Calculations on Y2Fe (C2/m) with r2SCAN meta-GGA yield a smallest iron–iron separation d_min of 2.35 angstrom and a shortest Y–Fe distance of 2.89 angstrom.
With r2SCAN meta-GGA, we obtain for ScVO4 (Cmcm) a shortest V–O distance of 1.66 angstrom and a shortest Sc–O distance of 2.08 angstrom.
Calculations on TiV2Rh (F-43m) with r2SCAN meta-GGA yield a shortest Ti–Rh distance of 2.64 angstrom, a shortest Ti–V distance of 2.64 angstrom and a smallest vanadium–vanadium separation d_min of 2.64 angstrom.
With r²SCAN+rVV10, we obtain for Na2PbBr4 (Cmmm) a shortest Na–Br distance of 2.98 angstrom and a shortest Pb–Br distance of 3.01 angstrom.